Computed values

[PBE] monoclinic Ca2B6O11 (dicalcium hexaborate) in C2, No. 5: ρ = 2.67 g/cm^3, signed distance to the hull of all other phases (positive above) = 98 meV per atom, energy of cohesion = 6.54 eV/atom